Simulation summary

Sn2Bi2Se5 (space group Cm, monoclinic) by r²SCAN → volume of the conventional unit cell 540.8 Å³, number of atoms in the cell 18
Cd4S2TeSe (space group P4mm, tetragonal) by rVV10 → unit-cell volume 203.0 Å³, number of formula units Z 1
Nb6CN2 (space group P312, trigonal) by MACE-MPA-0 (machine-learned potential) → volume of the unit cell 125.3 Å³, number of atoms in the cell 9
TmMn4Al8 (space group I4/mmm, tetragonal) by r²SCAN → cell volume 397.8 Å³, number of formula units Z 2
BaMgIn3 (space group I-4m2) by PBEsol → cell volume 283.3 Å³, number of atoms in the cell 10
rock salt scandium phosphide by MS2 → volume of the unit cell (8 atoms) 150.5 Å³
Rb4Pb9 (space group P2_1/m, monoclinic) by r²SCAN → unit cell volume 2209 Å³, number of atoms in the cell 52
Ta2Co (space group I4/mcm, tetragonal) by PBEsol → cell volume (12 atoms) 180.6 Å³